DFT results

Q: What does r²SCAN+rVV10 give for alpha-BBO (BaB$_2$O$_4$)?
A: The computed minimum direct energy gap is 5.10 eV.

Q: What does PET-OMAD-S (machine-learned potential) give for Ta$_2$VN$_3$ (P$\bar{6}$m2, no. 187)?
A: The G$_{VRH}$ is 211.8 GPa, the polycrystalline Young's modulus (Hill) is 519.0 GPa, the c$_{11}$ is 578.5 GPa, the c$_{12}$ is 168.1 GPa, the c$_{13}$ is 153.1 GPa and the c$_{33}$ is 743.1 GPa.

Q: What does r²SCAN+rVV10 give for FeNb$_2$S$_6$ (P6$_3$/mcm, no. 193)?
A: The atomic volume is 19 Å³/atom.

Q: What does r²SCAN+U give for KCuCr2O8 (C2/m) (remark: the magnetic order is undecided)?
A: The largest atom-resolved magnetic moment is 1.01 μB, the J$_s$ is 0.13 T and the E(lowest non-FM order) − E(FM) is -0.3 meV per magnetic atom.

Q: What does r²SCAN+rVV10 give for K$_2$ZnTiSe$_4$ (C222, no. 21)?
A: The atomic volume is 26 Å³/atom.

Q: What does r2SCAN give for Na2FeCuAs2 (Ibam)?
A: The atomic volume is 19 Å³/atom.

Task: estimate the r²SCAN+rVV10 result for CsBr$_2$Cl (P2/m, no. 10).
Answer: magnetic moment per atom 0.0 μB per atom

Task: estimate the r²SCAN+D4 result for PH$_4$Cl (P4/nmm, no. 129).
Answer: E$_{form}$ -0.3 eV/atom
In experiments on PH4Cl (phase not stated), the formation enthalpy is -145.2 kJ/mol (298.15 K).

Task: estimate the r²SCAN, of the electrons alone, at long wavelengths result for cubic perovskite BaZrO$_3$.
Answer: real part of the refractive index 2.117 and double refraction 0.000

Q: What does r²SCAN+rVV10 give for K$_2$MnSbCl (P4/nmm, no. 129)?
A: The magnetic moment per atom is 0.0 μB per atom.

Q: What does r2SCAN give for BaAgPdRuO$_5$ (Pmmm, no. 47)?
A: The largest atom-resolved magnetic moment is 1.35 μB, the J$_s$ is 0.00 T, the absolute spin polarisation at the Fermi level is 0.0 % and the E(lowest non-FM order) − E(FM) is -26.8 meV per magnetic atom.

Q: What does VASP (PBEsol) give for 10^17 cm⁻³ Mg-doped 4H-SiC from growth at 1700 °C and anion share 1?
A: The acceptor level E$_A$ is 0.303 eV and the dopant supersaturation is 0.479 eV.

Task: estimate the r2SCAN result for NbCu$_2$Ir (P4/mmm, no. 123).
Answer: minimum optical phonon frequency ω$_{min}$ at the Γ point (imaginary modes negative) 121.6 cm⁻¹

Task: estimate the PBE result for TbTm2NbO7 (Cm).
Answer: E$_{form}$ -3.3 eV/atom

Task: estimate the r²SCAN+rVV10 result for ZrSeS (P-3m1) (temperature: 300).
Answer: highest directional κ$_L$ at 300 K (r2SCAN+vdW) 12.6 W m⁻¹ K⁻¹, isotope-pure κ$_{ph}$ at T = 300 K, averaged over directions (BTE, r2SCAN) 9.04 W m⁻¹ K⁻¹, four-phonon scattering fraction for heat-carrying modes at 300 K from the Boltzmann transport equation with r2SCAN 7 % and phonon MFP at 50% of cumulative κ$_L$ at 300 K from the Boltzmann transport equation with r2SCAN 63.1 nm

Task: estimate the r2SCAN result for BaBeSn$_3$ (Pm$\bar{3}$m, no. 221).
Answer: magnetic moment per atom 0.0 μB per atom

Task: estimate the LDA result for TaNbIr$_6$ (Fm$\bar{3}$m, no. 225).
Answer: atomic volume 14 Å³/atom

Task: estimate the vdW-DF-C09 result for CdAg2S2 (P-3m1).
Answer: minimum optical phonon frequency ω$_{min}$ at the Γ point (imaginary modes negative) 87.01 cm⁻¹

Q: What does PBE give for a neutral Sn antisite on the Pb site (12-fold site) in Pb$_2$SnTiO$_6$ (P4mm, no. 99) (30-atom cell, from the pure elements) (remark: doubtful: it includes the strain energy of another functional's geometry)?
A: The formation energy is 0.3 eV.

Q: What does r²SCAN+U give for CsK2FeF6 (F-43m)?
A: The volumetric mass density is 3.56 g cm⁻³ and the E$_{compound}$ − E$_{competing}$ phases is 21 meV per atom.

Task: estimate the r2SCAN result for ScFeB$_2$ (Pnma, no. 62).
Answer: RMS Fermi velocity v$_F$,rms 2.02 10⁵ m/s

Task: estimate the rev-vdW-DF2 result for HSBr (P2$_1$, no. 4).
Answer: volumetric mass density 3.15 g cm⁻³ and E$_{compound}$ − E$_{competing}$ phases 87 meV per atom

Task: estimate the PBE result for SrZn$_2$N$_2$ (P$\bar{3}$m1, no. 164).
Answer: c$_{33}$ 209.0 GPa, c$_{44}$ 77.00 GPa, Poisson's ratio ν$_H$ in the Hill approximation 0.223, v$_L$ (polycrystal) 5.930 km/s, transverse sound velocity v$_t$ of the polycrystalline aggregate 3.542 km/s and elastic Debye temperature θ$_D$ 486.9 K

Q: What does r2SCAN give for KLu(SO4)2 (P-3m1)?
A: The volumetric mass density is 3.55 g cm⁻³, the E$_{compound}$ − E$_{competing}$ phases is 17 meV per atom and the cohesive energy per atom is 5.01 eV/atom.